Crystal	Symmetry	Method	Result
Mg2Co3	C2/m	r²SCAN	resistivity times mean free path along worst axis 18.1 ×10⁻¹⁶ Ω m²; spin polarisation of current 74 %
DyMgSn	I4/mmm	r²SCAN	resistivity times mean free path along worst axis 55.5 ×10⁻¹⁶ Ω m²